Calculated properties

Crystal, Space group, System, Functional, Remark, Formation enthalpy [eV per atom]
Nb₃Te₄ (niobium telluride), "P6₃/m, no. 176", -, r2SCAN+rVV10, -, -0.56
Ti₂SSeTe₂, "P3m1, no. 156", -, LDA, -, -1.02
CoIr6Al, P4/mmm, -, r2SCAN, -, -0.17
BiAl₃O₆ (bismuth aluminum oxide), "C2, no. 5", -, LDA, doubtful: it includes the strain energy of another functional's geometry, -2.72
BaSnSeS, "P6₃mc, no. 186", -, r2SCAN+rVV10, -, -1.35
ReNiSn, P-42m, -, PET-OMat-S (machine-learned potential), -, 0.48
ordered Hg₀.₅Zn₀.₅S, "Pmn2₁, no. 31", -, r2SCAN, -, -0.57
Cu₀.₇₄₆Au₀.₂₅₄, "Fm3̄m, no. 225", configurationally random alloy, r2SCAN, -, 0.00